CoW [Pm3̄m]; HSE12s (remark: not the ground state); magnetic moment 2.42 μB/formula unit
In₂PbSe [I4̄2d]; r2SCAN+rVV10; magnetic moment 0.00 μB/formula unit
Li₂Nd₂Ti₃O₁₀ [P2₁/c]; r²SCAN (remark: 4f moments left out); magnetic moment 0.00 μB/formula unit
Mg3TiO5 [C2/c]; r²SCAN; magnetic moment 0.00 μB/formula unit
cubic perovskite calcium ruthenium trioxide; HSE06 (remark: another spin order may be lower); magnetic moment 2.0 μB/formula unit
tetragonal cerium dicarbide; LAK (remark: in its own antiferromagnetic order); magnetic moment 0.00 μB/formula unit
Cs2TlGeTe4 [C2]; r²SCAN; magnetic moment 0.00 μB/formula unit
CuPd₃F₉ [Cc]; r2SCAN+U; magnetic moment 0.00 μB/formula unit
NdIrP [I4₁md]; PBEsol+SOC (remark: other calculations of this phase find no net moment); magnetic moment 3.11 μB/formula unit
3R-silver nickel oxide [R3̄m]; r2SCAN+U; magnetic moment 1.0 μB/formula unit
anti-ThCr2Si2-type Gd₂BiO₂; HSE06 (remark: other calculations of this phase find no net moment); magnetic moment 14.00 μB/formula unit
La₃Cu₃Sb₄ [I4̄3d]; r²SCAN; magnetic moment 0.00 μB/formula unit
Y₂Cr₃Sn₅ [Ibam]; r²SCAN; magnetic moment 0.00 μB/formula unit
PuIr3B2 [P6/mmm]; MGGAC (remark: other calculations of this phase find no net moment); magnetic moment 5.21 μB/formula unit
NaMo₃Te₃ [P6₃/m]; r²SCAN; magnetic moment 0.00 μB/formula unit
CuAl2-type iron digermanide; HSE06 (remark: other calculations of this phase find no net moment); magnetic moment 2.06 μB/formula unit
CuAl2-type chromium diantimonide; GGA-PBE; magnetic moment 2.06 μB/formula unit
CaLa₄Y₁₅ [P4/mmm]; r²SCAN; magnetic moment 0.00 μB/formula unit
SrFe2ZrO6 [Imm2]; GGA-PBE (remark: another spin order may be lower); magnetic moment 6.32 μB/formula unit
FeCo2Ga3 [P4/mmm]; r²SCAN; magnetic moment 0.00 μB/formula unit
Mo₄MnGaSe₈ [F4̄3m]; r²SCAN (remark: another spin order may be lower); magnetic moment 4.01 μB/formula unit
CaLa2Cu2Be4 [Cmmm]; r²SCAN; magnetic moment 0.00 μB/formula unit
Fe₅SiO₈ [P2₁/c]; r2SCAN+U; magnetic moment 0.00 μB/formula unit
SrMnO4 [P21/c]; r2SCAN+U; magnetic moment 1.00 μB/formula unit
CsFeO₂ [I4̄]; r2SCAN+U; magnetic moment 0.00 μB/formula unit
Zr₂FeIn [P4/mmm]; mBEEF (remark: doubtful: it relaxed to a cell whose proportions differ from the given one's by over 8%); magnetic moment 0.86 μB/formula unit
ScWRu2 [Fm-3m]; r²SCAN; magnetic moment 0.00 μB/formula unit
NaTa₃N₅ [Cmcm]; GGA-PBE; magnetic moment 0.00 μB/formula unit
Li₆Mn₂ON₂S [P4mm]; r²SCAN; magnetic moment 0.00 μB/formula unit
Ti₂PdAg [Fm3̄m]; HSE06 (remark: another spin order may be lower); magnetic moment 3.09 μB/formula unit
MnPd5S [P4/mmm]; r²SCAN; magnetic moment 0.00 μB/formula unit
La2PdS5 [Pmc21]; r2SCAN+rVV10; magnetic moment 0.00 μB/formula unit